Simulation summary

Q: What does r2SCAN+U give for the rubidium sodium manganese oxide Rb₂NaMnO₄ (space group #11) (at 300 kelvin)?
A: The lattice thermal conductivity along the a axis within a single 100 nm grain is 0.67 W/mK, the lattice thermal conductivity along the b axis within a single 100 nm grain is 0.72 W/mK and the intragrain lattice thermal conductivity along c for a grain size of 100 nm is 0.63 W/mK.

Task: estimate the r2SCAN+rVV10 result for HfW₂(100) on a Gd₃BiO₃(100) substrate.
Answer: shortest interatomic distance across the interface 2.01 Å and interface dipole Δ 1.39 eV

Q: What does optB88-vdW give for Tl₃InP₂Bi₂ (space group #5) (remark: doubtful: it includes the strain energy of another functional's geometry)?
A: The formation energy from the elements is 0.20 eV atom⁻¹.

Q: What does r2SCAN meta-GGA give for intermetallic Hf₃Ni (space group #63)?
A: The Fermi-level density of states is 1.10 per eV per atom.